Compound & Symmetry & Theory & p-type doping limit above the VBM [eV] \\
\hline
InGaTeSe & P-6m2 & the study of doping limits (r²SCAN+rVV10, against HSE06's band edges) & -0.77 \\
NaSmTiO4 & P4/nmm & the study of doping limits (r²SCAN, against HSE06's band edges) & 1.52 \\